[GGA-PBEsol] orthorhombic Bi2GeO5 (Cmc2_1), +3% biaxial strain in (001), no Poisson relaxation: calculated smallest direct gap = 2.458 eV [lab value: Bi2GeO5 (orthorhombic, Cmc21): optical gap = 3.35 eV (powder, nanostructure, from absorption edge near 370 nm, nanosheet microflowers, UV-vis diffuse reflectance)]
[r2SCAN0+SOC] Sr2TiO4 (Pbam): calculated smallest direct gap = 5.312 eV